Simulation summary

r2SCAN with HSE06 band edges gives a Li dopant on a Ca site in Ca2LaNbO6 (Pc) (site 2a at 0.23 0.25 0.75) (remark: further charges may be stable) a unpaired electrons (charge +2) of 1, a unpaired electrons (charge +1) of 0.00 and a unpaired electrons (charge -1) of 0.00.

r2SCAN with HSE06 band edges gives a S dopant on a F site in Li2GeF6 (P42/mnm) (site 8j at 0.31 0.31 0.35) (remark: further charges may be stable) a unpaired electrons (charge +3) of 0.00, a unpaired electrons (charge +2) of 1, a unpaired electrons (charge +1) of 0.00, a unpaired electrons (charge 0) of 1 and a unpaired electrons (charge -1) of 0.00.

r2SCAN with HSE06 band edges gives O vacancy in GeTa2O6 (Cc) (site 4a at 0.42 0.42 0.08) a unpaired electrons (charge +2) of 0.00, a unpaired electrons (charge +1) of 1 and a unpaired electrons (charge 0) of 0.00.

r2SCAN with HSE06 band edges gives a N dopant on a Si site in Ca3SiO (Imma) a unpaired electrons (charge +1) of 0.00 and a unpaired electrons (charge 0) of 1.

r2SCAN with HSE06 band edges gives a Sn dopant on a Sb site in schafarzikite-type ZnSb2O4 a unpaired electrons (charge +1) of 0.00, a unpaired electrons (charge 0) of 1 and a unpaired electrons (charge -1) of 0.00.

r2SCAN with HSE06 band edges gives a Mo antisite on the Th site in Rb4ThMo4O16 (C2/c) a unpaired electrons (charge +2) of 0.00, a unpaired electrons (charge +1) of 1, a unpaired electrons (charge 0) of 2, a unpaired electrons (charge -1) of 3 and a unpaired electrons (charge -2) of 2.

r2SCAN with HSE06 band edges predicts that N on O's site in Li8PbO6 (R-3) (remark: further charges may be stable) has a unpaired electrons (charge +3) of 0.00, a unpaired electrons (charge +1) of 2, a unpaired electrons (charge 0) of 1 and a unpaired electrons (charge -1) of 0.00.

r2SCAN with HSE06 band edges predicts that V on Zr's site in KCuZrS3 (Cmcm) has a unpaired electrons (charge +1) of 0.00, a unpaired electrons (charge 0) of 1, a unpaired electrons (charge -1) of 2 and a unpaired electrons (charge -2) of 3.